First-principles data

Task: estimate the r2SCAN+rVV10 result for AuSe₂O₅ (C2/c, No. 15).
Answer: C_V,m at 50 K 40.8 J/(mol K), C_V,m at 100 K 77.6 J/(mol K), C_V,m at 200 K 128.0 J/(mol K), C_V,m at 298 K 155.2 J/(mol K), C_V,m at 600 K 185.6 J/(mol K) and C_V,m at 1000 K 194.4 J/(mol K)

Task: estimate the r²SCAN result for FeCo₃Al₄ (P4/mmm, No. 123).
Answer: C_V,m at 50 K 13.6 J/(mol K), C_V,m at 100 K 68.8 J/(mol K), C_V,m at 200 K 144.0 J/(mol K), C_V,m at 298 K 171.2 J/(mol K), C_V,m at 600 K 192.0 J/(mol K) and C_V,m at 1000 K 196.8 J/(mol K)